According to HSE, chalcopyrite CuAlS2 has a HSE06 hole complexity factor of 0.9, a smallest principal hole effective mass (HSE06) of 0.97 mₑ, a HSE06 hole effective mass along the heaviest direction of 1.50 mₑ, a smallest HSE06 direct gap between the top two valence bands near the band edge of 0.10 eV, an assured hole complexity factor calculated with the HSE06 hybrid functional of 0.9 and an assured valence-band density of states effective mass at the HSE06 level of 1.19 mₑ.